First-principles data

Task: estimate the r2SCAN result for Ce2FeO2S2 in C2/m.
Answer: nearest neighbours (Fe–O) 1.93 Å, nearest neighbours (Ce–O) 2.32 Å and nearest neighbours (Fe–S) 2.72 Å

Q: What does r2SCAN give for ScCoAsH in P4/nmm?
A: The nearest neighbours (Sc–H) is 2.17 Å and the nearest neighbours (Co–As) is 2.30 Å.

Q: What does r2SCAN+rVV10 give for C12H8Cl2MnN4 in P21/c?
A: The nearest neighbours (C–H) is 1.08 Å, the nearest neighbours (C–N) is 1.16 Å, the nearest neighbours (C–C) is 1.38 Å, the nearest neighbours (Mn–N) is 2.30 Å and the nearest neighbours (Mn–Cl) is 2.51 Å.

Task: estimate the r2SCAN+rVV10 result for C14H14IMnO6 in P21.
Answer: nearest neighbours (H–C) 1.08 Å, nearest neighbours (C–O) 1.15 Å, nearest neighbours (C–C) 1.41 Å, nearest neighbours (Mn–C) 1.77 Å and nearest neighbours (C–I) 2.08 Å

Task: estimate the r2SCAN+rVV10 result for rock salt CaPo.
Answer: nearest neighbours (Ca–Po) 3.25 Å

Task: estimate the r2SCAN+U result for Mg2CoF6 (magnesium cobalt fluoride) in R3.
Answer: nearest neighbours (Mg–F) 1.96 Å and nearest neighbours (Co–F) 2.00 Å

Task: estimate the r2SCAN result for Ti3Rh2Ga3 intermetallic in P-62m.
Answer: nearest neighbours (Ti–Rh) 2.58 Å and nearest neighbours (Rh–Ga) 2.72 Å

Task: estimate the r2SCAN+rVV10 result for Ag2SiSe3 in Cc.
Answer: nearest neighbours (Si–Se) 2.23 Å and nearest neighbours (Ag–Se) 2.55 Å